Calculated properties

SnMg$_{2}$GeAs$_{4}$ (I$\bar{4}$) | HSE06 | softest optical mode frequency at q = 0 (negative if unstable): 71.95 cm⁻¹
η-Sn$_{4}$Au (Ccce), +1.6% biaxial strain in the (001) plane, other dimensions held | r2SCAN | softest optical mode frequency at q = 0 (negative if unstable): 30.84 cm⁻¹
B$_{2}$AsSb (R3m) | PBEsol | softest optical mode frequency at q = 0 (negative if unstable): 80.81 cm⁻¹
hexagonal SnNi$_{3}$, +1.6% biaxial strain in the (10-10) plane | PBEsol | softest optical mode frequency at q = 0 (negative if unstable): 100.8 cm⁻¹
Al$_{2}$Te$_{5}$ (Cmc2$_{1}$), +2% biaxial strain in the (001) plane | PET-OMAD-S+D3(BJ) (machine-learned potential) | softest optical mode frequency at q = 0 (negative if unstable): 26.71 cm⁻¹
Cr5Pt (Cmmm) | PET-OMat-S (machine-learned potential) | softest optical mode frequency at q = 0 (negative if unstable): 59.09 cm⁻¹
AlIn$_{3}$Sb$_{3}$As (Pmm2) | PET-OMat-S (machine-learned potential) | softest optical mode frequency at q = 0 (negative if unstable): 35.43 cm⁻¹
MoTi$_{2}$Nb$_{3}$ (Amm2) | PBEsol | softest optical mode frequency at q = 0 (negative if unstable): 122.4 cm⁻¹
CsAuF$_{6}$ (cesium hexafluoroaurate) (R$\bar{3}$m) | optPBE-vdW | softest optical mode frequency at q = 0 (negative if unstable): -35.03 cm⁻¹
Sc$_{3}$Sb$_{2}$S (Immm), on the lattice of Sc3As2S | HSE06 | softest optical mode frequency at q = 0 (negative if unstable): 57.78 cm⁻¹
IrCu (R-3m) | optB88-vdW | softest optical mode frequency at q = 0 (negative if unstable): 109.3 cm⁻¹
Ti2HfBi (P4/mmm) | HSE06 | softest optical mode frequency at q = 0 (negative if unstable): 98.24 cm⁻¹
Cu$_{2}$ScLuO$_{4}$ (P$\bar{3}$m1) | r2SCAN+D3(BJ) | softest optical mode frequency at q = 0 (negative if unstable): 37.64 cm⁻¹ | one-third of the trace of the high-frequency dielectric tensor: 5.194 | zero-frequency electronic refractive index (directional average): 2.279 | linear birefringence (e-ray index minus o-ray index): -0.187
TaNb$_{3}$AsBi$_{3}$ (Pmm2), -2.4% uniaxial strain along [010] | PBEsol | softest optical mode frequency at q = 0 (negative if unstable): 39.25 cm⁻¹
cubic cadmium sulphide (F$\bar{4}$3m), +3% shear strain between [110] and [001] | r2SCAN | softest optical mode frequency at q = 0 (negative if unstable): 228.8 cm⁻¹ | directionally averaged lattice thermal conductivity κ$_{L}$ at 300 K: 14.81 W m⁻¹ K⁻¹ | direction-averaged lattice contribution to the thermal conductivity at 300 K with every element isotopically pure: 15.59 W m⁻¹ K⁻¹ [measured: unstrained CdS (P63mc): thermal conductivity 15.91 W/(m K) (298 K)]
YPdGa6 (P4/mmm) | r2SCAN | softest optical mode frequency at q = 0 (negative if unstable): 32.81 cm⁻¹